Simulation summary

* tetragonal CaHf2Pd9 (No. 123): r2SCAN meta-GGA total DOS at the Fermi energy calculated with SOC 0.26 per eV per atom
* orthorhombic GdRuC2 (No. 63): r2SCAN meta-GGA Fermi-level DOS projected onto Gd 5d orbitals (per eV per Gd atom) 0.39, Fermi-level DOS projected onto Gd 4f orbitals (per eV per Gd atom) 0.035, Fermi-level DOS projected onto Ru 4d orbitals (per eV per Ru atom) 0.71, Fermi-level DOS projected onto C 2p orbitals (per eV per C atom) 0.26
* Sr2PtBr (P21/m): r2SCAN+rVV10 atomic volume 29.6 Å³ per atom
* trigonal PuCl2 (No. 164): r2SCAN+rVV10 depth of the monolayer conduction band minimum below the vacuum level 4.50 eV, net magnetisation M of the isolated layer 6 μB per formula unit, layer thickness d (between outermost atomic centres) 3.61 Å, strain ε of the layer when freed from the bulk -0.5 %, d_interlayer (bulk) 6.48 Å, shortest interlayer contact distance d_min 3.62 Å
* (110)-oriented monoclinic Cu2ZnSiSe2S2 surface (No. 5), terminated by half a plane of Zn over S, from the bulk band edges: r2SCAN meta-GGA surface IP 5.21 eV
* amorphous La2Si2O7, Cl on O's site: HSE06 hybrid DFT (remark: this method missed its lab check; a learned potential made the glass; only 2 of 6 sites gave a value) standard deviation of the site distribution of vertical levels for the -1 to 0 transition, referenced to the valence band top 0.13 eV
* monoclinic La4Mg7Si6 (No. 12): r2SCAN meta-GGA bulk modulus B 63 GPa
* Mg2PdCu3 (R-3m): r2SCAN meta-GGA computed bandgap 0.00 eV